Calculated properties

Compound	Space group	System	Theory	HSE06 migration energy for three-dimensional vacancy-mediated O diffusion [eV]
Ca2Ta2O7	Fd-3m	ion: O, by: vacancy, directions: 3	HSE06 (on a learned potential's structures, which DFT didn't relax again where its forces were small, with any size correction from that potential's own relaxations, and in HSE06's lattice)	3.02